Simulation summary

Calculations on TiTa5W2 (space group I4/mmm, #139) with DFT-r2SCAN yield a bandwidth of hyperbolic dispersion of 0.00 eV and a mean imaginary dielectric constant ε₂ due to interband transitions at wavelengths of 800 to 2500 nm of 29.
Calculations on KNaUBr6 (space group P-31c, #163) with r²SCAN+U shifted to the HSE06 gap yield a refractive index perpendicular to the c axis at 589 nm of 1.75 and an index of refraction for c-polarized light (589 nm) of 1.74.
With DFT-r2SCAN, we obtain for Co2Si-type dinickel germanide a bandwidth of hyperbolic dispersion of 0.00 eV and a mean imaginary dielectric constant ε₂ due to interband transitions at wavelengths of 800 to 2500 nm of 35.
With r²SCAN shifted to the HSE06 gap, we obtain for CeIrH6 (space group R-3m, #166) a refractive index perpendicular to the c axis at 589 nm of 2.30 and an index of refraction for c-polarized light (589 nm) of 2.33.
With DFT-r2SCAN, we obtain for VMn3Ir12 (space group P4/mmm, #123) an electronic density of states at the Fermi level N(E_F) of 0.83 per eV per atom.
Calculations on a neutral Rh vacancy in Ti2IrRhCo2Al2 (space group P-4m2) (32-atom cell, from the pure elements) with SOGGA (remark: doubtful: it includes the strain energy of another functional's geometry) yield a formation energy E_f of 2.3 eV.
Calculations on triuranium octaoxide (space group P-31m, #162) with HSE12s yield a net magnetization of 0.2 μB/atom.
Calculations on Mg4NiO5 (space group C2/m, #12) with DFT-HSE06 yield an electronic dielectric constant of 3.29, a refractive index n of 1.81, a birefringence of 0.009, a reflectivity below the band gap of 0.084 and an electronic polarizability of 9.57 Å³ per formula unit.